{"formula": "cubic Ge(100)/cubic ZnGa₂O₄(100) stack", "xc": "r²SCAN+rVV10", "work of separation [J m-2]": 1.45, "minimum distance across the interface d_min [Å]": 1.83, "interfacial dipole [eV]": -0.69}
{"formula": "tetragonal SnF₄(001)/cubic ZnSe(100) stack", "xc": "r²SCAN+rVV10", "work of separation [J m-2]": 0.409, "minimum distance across the interface d_min [Å]": 2.29, "interfacial dipole [eV]": 1.21}
{"formula": "cubic ThTe(110)/triclinic Mg₂V₂O₇(001) stack", "xc": "r²SCAN+rVV10", "remark": "this method failed a lab check: work of separation", "work of separation [J m-2]": 1.98}
{"formula": "tetragonal Nb₄O₅(101)/InSe(0001) [P6̄m2] stack", "xc": "r²SCAN+rVV10", "remark": "this method failed a lab check: work of separation", "work of separation [J m-2]": 0.99}
{"formula": "cubic CdTe(110)/hexagonal InGaO₃(101̄2) stack", "xc": "r²SCAN+rVV10", "work of separation [J m-2]": 0.626, "minimum distance across the interface d_min [Å]": 2.18, "interfacial dipole [eV]": -0.792}
{"formula": "P63/mmc PtSb(10-10) on P4/nmm LaCuOS(001)", "xc": "r²SCAN+rVV10", "remark": "this method failed a lab check: work of separation", "work of separation [J m-2]": 1.06}
{"formula": "cubic Ir(100)/orthorhombic YGe₃(010) stack, coincidence cell 2", "xc": "r²SCAN+rVV10", "work of separation [J m-2]": 5.79, "minimum distance across the interface d_min [Å]": 2.53, "interfacial contact potential [eV]": 0.611}
{"formula": "P21/c La2Si2O7(001) on Pnma AlO2H(100)", "xc": "r²SCAN+rVV10", "work of separation [J m-2]": 0.690, "minimum distance across the interface d_min [Å]": 1.91, "interfacial dipole [eV]": 1.58}
{"formula": "cubic TbZn(111)/rhombohedral Sb(0001) stack", "xc": "r²SCAN+rVV10", "work of separation [J m-2]": 2.19, "minimum distance across the interface d_min [Å]": 2.85, "interfacial contact potential [eV]": -1.68}
{"formula": "tetragonal Mo₂B(001)/cubic Mo(110) stack", "xc": "r²SCAN+rVV10", "work of separation [J m-2]": 5.96, "minimum distance across the interface d_min [Å]": 2.21, "interfacial contact potential [eV]": 0.332}
{"formula": "Pd(111) on Sr-ended SrHfO3(010) (orthorhombic perovskite structure)", "xc": "r²SCAN+rVV10", "remark": "this method failed a lab check: a work of adhesion's change between two substrates", "work of separation [J m-2]": 1.16, "work of adhesion (capped at twice the metal surface energy) [J m-2]": 1.16, "Young's contact angle [°]": 113}
{"formula": "cubic CaS(100)/tetragonal BaWO₄(001) stack", "xc": "r²SCAN+rVV10", "work of separation [J m-2]": 0.875, "minimum distance across the interface d_min [Å]": 2.37, "interfacial dipole [eV]": 0.110}
{"formula": "tetragonal ZrS(001)/cubic LiCl(100) stack", "xc": "r²SCAN+rVV10", "remark": "this method failed a lab check: work of separation", "work of separation [J m-2]": 0.704}
{"formula": "trigonal Ba₅Nb₄O₁₅(0001)/tetragonal SrHBr(001) stack", "xc": "r²SCAN+rVV10", "work of separation [J m-2]": 0.24, "minimum distance across the interface d_min [Å]": 3.36, "interfacial dipole [eV]": -0.22}
{"formula": "rhombohedral Bi₂GeTe₄(0001)/cubic PbTiO₃(110) stack", "xc": "r²SCAN+rVV10", "work of separation [J m-2]": 0.358, "minimum distance across the interface d_min [Å]": 3.09, "interfacial dipole [eV]": 0.0160}
{"formula": "I-42d ZnSnSb2(110) on I-42d CdSnAs2(110)", "xc": "r²SCAN+rVV10", "work of separation [J m-2]": 1.34, "closest atomic contact across the interface [Å]": 2.44, "interfacial dipole [eV]": -0.08}
{"formula": "HfO₂(100) [Pca2₁]/cubic SrO(100) stack", "xc": "r²SCAN+rVV10", "work of separation [J m-2]": 1.53, "minimum distance across the interface d_min [Å]": 2.13, "interfacial dipole [eV]": 2.96}
{"formula": "P63/mmc Ti3Al(10-10) on P63/mmc Hf(10-11)", "xc": "r²SCAN+rVV10", "work of separation [J m-2]": 3.83, "minimum distance across the interface d_min [Å]": 2.72, "interfacial contact potential [eV]": 0.275}
{"formula": "orthorhombic NiSb₂(101)/cubic PdSb₂(100) stack", "xc": "r²SCAN+rVV10", "work of separation [J m-2]": 1.63, "minimum distance across the interface d_min [Å]": 2.54, "interfacial contact potential [eV]": 0.0125}
{"formula": "rhombohedral Sb(0001)/W(110) [Im3̄m] stack", "xc": "r²SCAN+rVV10", "work of separation [J m-2]": 1.78, "minimum distance across the interface d_min [Å]": 2.71, "interfacial contact potential [eV]": -0.589}
{"formula": "orthorhombic AlInN₂(010) [wurtzite (10-10)]/cubic RbBr(100) stack", "xc": "r²SCAN+rVV10", "work of separation [J m-2]": 0.389, "minimum distance across the interface d_min [Å]": 2.92, "interfacial dipole [eV]": 1.21}
{"formula": "tetragonal MnGa(110)/cubic AlP(110) stack, coincidence cell 2", "xc": "r²SCAN+rVV10", "remark": "this method failed a lab check: work of separation", "work of separation [J m-2]": 1.51}
{"formula": "hexagonal Nb₂GaC(0001)/cubic BaO(100) stack", "xc": "r²SCAN+rVV10", "remark": "this method failed a lab check: work of separation", "work of separation [J m-2]": 1.16}
{"formula": "I41/amd Sn(110) on P6/mmm LaZn5(10-10), fit 2", "xc": "r²SCAN+rVV10", "work of separation [J m-2]": 2.07, "minimum distance across the interface d_min [Å]": 2.61, "interfacial contact potential [eV]": 0.487}
{"formula": "monoclinic HgCdO₂(111̄)/cubic BaO(100) stack", "xc": "r²SCAN+rVV10", "work of separation [J m-2]": 0.573, "minimum distance across the interface d_min [Å]": 2.30, "interfacial dipole [eV]": 1.29}
{"formula": "I41md NbAs(101) on P63/mmc Zr(10-10)", "xc": "r²SCAN+rVV10", "work of separation [J m-2]": 3.70, "minimum distance across the interface d_min [Å]": 2.58, "interfacial contact potential [eV]": 0.66}
{"formula": "R-3m GeSb2Te4(0001) on Fm-3m Mg2Si(111)", "xc": "r²SCAN+rVV10", "work of separation [J m-2]": 0.66, "minimum distance across the interface d_min [Å]": 2.88}
{"formula": "hexagonal MnTe(112̄0)/cubic BeS(110) stack, coincidence cell 2", "xc": "r²SCAN+rVV10", "work of separation [J m-2]": 0.418, "minimum distance across the interface d_min [Å]": 2.50, "interfacial dipole [eV]": 0.0825}
{"formula": "orthorhombic Pd₃B(010)/hexagonal AlN(112̄0) stack", "xc": "r²SCAN+rVV10", "remark": "this method failed a lab check: work of separation", "work of separation [J m-2]": 2.20}
{"formula": "cubic PtAl(111)/tetragonal Nb₃B₂(100) stack", "xc": "r²SCAN+rVV10", "work of separation [J m-2]": 4.62, "minimum distance across the interface d_min [Å]": 2.20, "interfacial contact potential [eV]": 0.69}
{"formula": "cubic AlP(111)A/cubic Na₂O(111) stack", "xc": "r²SCAN+rVV10", "work of separation [J m-2]": 1.88, "minimum distance across the interface d_min [Å]": 1.87, "interfacial dipole [eV]": 4.27}
{"formula": "Fm-3m KI(100) on P-421m AgYTe2(100), fit 2", "xc": "r²SCAN+rVV10", "work of separation [J m-2]": 0.138, "minimum distance across the interface d_min [Å]": 3.73, "interfacial dipole [eV]": -0.0760}